Calculated properties

With r2SCAN, we obtain for GeMnO in P1, no. 1 a unit cell volume (Z = 2) of 89.34 Å³. Calculations on GeH12SiSr2 in R-3m, no. 166 with MACE-MPA-0+D3(BJ) (machine-learned potential) yield a volume of the conventional unit cell (hexagonal axes) of 495.4 Å³ and a number of atoms in the cell of 48. With r2SCAN+U, we obtain for CaMnO4 in I4_1/amd, no. 141 a unit cell volume of 325.0 Å³ and a number of atoms in the cell of 24. Calculations on A15 trivanadium silicide with r2SCAN+D3(BJ)-ATM yield a unit-cell volume of 101.3 Å³ and a number of atoms in the cell of 8. With r2SCAN, we obtain for Zr2Ni6Cu in C2/m a unit cell volume of 230.0 Å³ and a number of atoms in the cell of 18. Calculations on AlGa2Pd4Sc in P4/mmm, no. 123 with r2SCAN yield a volume of the unit cell of 121.0 Å³ and a number of atoms in the cell of 8. With HSE06+D3, we obtain for LiCuBr2 in R-3m a cell volume (hexagonal axes, 12 atoms) of 287.5 Å³ and a volume per atom of 23.96 Å³. Calculations on MgNi5Sn in P4/mmm with r2SCAN yield a cell volume V (7 atoms) of 93.28 Å³. Calculations on Ce3NZn in P4/mmm, no. 123 with SevenNet-0 (machine-learned potential) (remark: doubtful: it relaxed to a cell whose proportions differ from the given one's by over 8%) yield a cell volume V (Z = 1) of 104.2 Å³ and a volume per atom of 20.84 Å³. With PBEsol, we obtain for Mo7Rh3 in P3m1 a cell volume of 149.1 Å³ and a number of atoms in the cell of 10. Calculations on NaRuS3 in R-3, no. 148 with MACE-MPA-0 (machine-learned potential) yield a cell volume V (hexagonal axes) of 673.2 Å³ and a number of atoms in the cell of 30. Calculations on Ag5PdSn2 in I4/mmm, no. 139 with LDA yield a unit cell volume of 271.3 Å³ and a number of atoms in the cell of 16.